[r2SCAN+rVV10] Bi5HfBa3 (P63/mcm, #193): unit cell volume (18 atoms) = 623.7 Å³
[PET-OMat-S+D3(BJ) (machine-learned potential)] SnSi4C5 (R3m, #160): unit cell volume (hexagonal axes) = 340.3 Å³, number of atoms in the cell = 30, volume per atom = 11.34 Å³
[MACE-MPA-0 (machine-learned potential)] ZnPdMgBa (Cm, #8): unit cell volume = 218.8 Å³, number of formula units Z = 2
[DFT (PBE)] LiMgIr2 (Fm-3m): unit cell volume (16 atoms) = 222.2 Å³
[DFT (r2SCAN)] CdCsH3 (Pm-3m, #221): unit cell volume = 79.61 Å³, number of formula units Z = 1, volume per atom = 15.92 Å³
[DFT (r2SCAN)] MgZn5O6 (C222): unit cell volume (Z = 2) = 283.1 Å³, volume per atom = 11.80 Å³
[HISS] NiRhCa2Ge2 (P-4m2, #115): unit cell volume = 119.0 Å³, number of atoms in the cell = 6
[DFT (PBEsol)] CuCo3LuC (P6/mmm, #191): unit cell volume = 137.9 Å³, number of formula units Z = 2, volume per atom = 11.50 Å³